Simulation summary

According to r²SCAN, Ba4Zr3S10 [I4/mmm] has a unit cell dimension a of 5.021 Å, a lattice parameter c of 35.76 Å, a D_calc of 4.213 g/cc and a mean distance to the closest neighbouring atom of 2.697 Å.

At the r²SCAN+rVV10 level, orthorhombic Sr2SiSe4 [Ama2] shows a high-frequency edge of the phonon DOS of 435 cm⁻¹, a highest zone-center longitudinal optical phonon frequency of 435 cm⁻¹, an arithmetic mean of the phonon frequencies of 160 cm⁻¹, a first-moment Debye temperature of 307 K, a widest phononic band gap of 175 cm⁻¹ and a ZPE of 29.8 meV/atom.

According to r²SCAN, monoclinic IrLaSr2O6 [P21/c] has a volume per atom of 15 Å3/atom.

According to r²SCAN, tetragonal iron monoaluminide [P4/mmm] has a mean interband ε″ (800–2500 nm) of 25.

According to r²SCAN+U, rhombohedral barium manganate(V) [R-3m] has a maximum local spin magnetic moment μ_spin within a sphere of 1.53 Bohr magnetons.

According to r²SCAN+rVV10 with HSE06 band edges, I-4 Ni3P(110) on I-42d AgAlSe2(101) (remark: this method failed a lab check: a barrier's change between two metals on one substrate) has a ΦBn of 1.23 eV and a ΦBp of 1.08 eV.

According to r²SCAN, rhombohedral UBi6O12 [R-3] has a Bader volume averaged over Bi sites of 19.7 Å³, a Bader volume averaged over U sites of 14.3 Å³ and a Bader volume averaged over O sites of 15.0 Å³.

At the r²SCAN level, antimony-121 Mössbauer spectra of monoclinic PtCuSbO6 [C2/c] shows an isomer shift at Sb nuclei (InSb standard) of 6.52 mm/s, a Sb quadrupole coupling constant of -3.73 mm/s, a Vzz(Sb) of 8.51 ×10²¹ V/m² and a ηQ(Sb) of 0.02.

According to r²SCAN with HSE06 band edges, F on O's site in Ba2CaUO6 [C2/m] (site 4i at 0.27 0 0.19, in the growth that favours it most) has a defect formation energy at the valence band maximum (q = +1) of -2.48 eV and a defect formation energy at the valence band maximum (q = 0) of 0.25 eV.

According to r²SCAN + SOC, negative charge carriers (e⁻) in monoclinic InHg2AgS4 [Cm] (remark: The undoped crystal's own electrons and holes change the coefficient by 10 μV/K or more up to 10¹⁸ per cm³ at 300 K, up to 10¹⁹ at 600 K and up to 10¹⁹ at 900 K, and the second set's often at heavier doping and lower temperature too. Those values hang on the gap, and on giving electrons and holes the same relaxation time. r2SCAN usually makes a gap too narrow. HSE06 gives these bands a gap of 0.68 eV) has a (S²σ/τ)_max at room temperature of 0.82 ×10¹⁰ W/(m K² s), a (S²σ/τ)_max at T = 600 K of 2.6 ×10¹⁰ W/(m K² s) and a (S²σ/τ)_max at T = 900 K of 5.2 ×10¹⁰ W/(m K² s).

According to r²SCAN+U, orthorhombic NiY2RaO5 [Immm] has an energy offset ΔE to the next same-spin valence band of 0.29 eV.

At the GGA-PBEsol level, tetragonal PtRu2Ta [I-4m2] shows a lowest Γ-point phonon frequency excluding acoustic modes (imaginary reported as negative) of 129.8 cm⁻¹, a phonon resistivity ρph perpendicular to c at room temperature of 17.08 μΩ·cm, a ρph(300 K) along c of 19.51 μΩ·cm, an electron-phonon coupling parameter of 0.335 and an average distance an electron travels between collisions at room temperature of 7.508 nm.

At the GGA-PBEsol level, Ti2MoWAg6Al6 [Fmmm] (-2.4% uniaxial strain along [010]) shows a DOS near EF (about ±0.4 eV) of 0.721 states/eV per atom, an E_strain of 3.938 meV/atom and a uniaxial stress (tension positive) of -3.090 GPa.

According to r²SCAN + SOC, AuCrS2 [R3m] has a local orbital moment on Au for spin quantisation along the c axis of -0.003 Bohr magnetons, a mL(Au) with spins along the a direction of 0.007 Bohr magnetons and a mL(Cr) with spins along the a direction of -0.031 Bohr magnetons.

According to r²SCAN with independent particles and HSE06's gap, at long wavelengths, Cu16Cd7ZnSi8S32 [Cm] (gap: HSE06, wavelength: 589, thickness: 500) has a zero-frequency IPA refractive index n(0) of 2.46 and a zero-frequency birefringence at the independent-particle level of 0.051.

At the r²SCAN level, the (110) face of orthorhombic nickel germanide [Pnma] (8.7 Å thick layer) (remark: doubtful: it includes the strain energy of another functional's geometry) shows an E_surf of 1.7 J m-2.

According to r²SCAN, rhombohedral ScY3Ca4Se8 [R-3m] has a spectral extent of optical hyperbolicity of 0.04 eV and a mean interband ε″ (800–2500 nm) of 3.3.

At the strained cells' stresses (r²SCAN+rVV10) level, Pb2Bi2O2S3 [C2/m] (temperature: 900, bands: hse06, carriers: electrons, doping: 19) shows an AMSET input longitudinal modulus of 81 GPa.

At the GGA-PBEsol level, C15 Fe2Gd [Fd-3m] shows a spin-resolved e-ph coupling parameter λ (minority spin) of 0.32 and a minority-spin transport electron-phonon coupling constant of 0.32.

According to HSE06 + SOC, holes in Ca2Sb2O2Se3 [C2/m] has a (S²σ/τ)_max at room temperature of 5.5 ×10¹⁰ W/(m K² s), a (S²σ/τ)_max at T = 600 K of 19 ×10¹⁰ W/(m K² s) and a (S²σ/τ)_max at T = 900 K of 37 ×10¹⁰ W/(m K² s).

According to r²SCAN+rVV10, rhombohedral LuRbSe2 [R-3m] has an E_hull of 0.0 meV/atom, an atomisation energy per atom of 4.68 eV atom⁻¹ and a D_calc of 6.02 g/cc.

At the r²SCAN with HSE06 band edges level, a Ge self-interstitial in tetragonal germanium disulfide [I-42d] (in the growth regime where the defect forms most readily) shows a defect formation energy at the valence band maximum (q = -2) of 7.42 eV.

At the revTPSS level, tetragonal Al3Ru2 [I4/mmm] (ε_biax = -1.5% in the (110) plane) shows a theoretical band gap of 0.0 eV.

At the r²SCAN level, hexagonal Ru6MgP4 [P-6m2] shows a 400–700 nm absorption cross section per volume of a sphere in water in the small-particle limit of 14 μm²/μm³ and a 700–1350 nm absorption cross section per volume of a sphere in water in the small-particle limit of 4.5 μm²/μm³.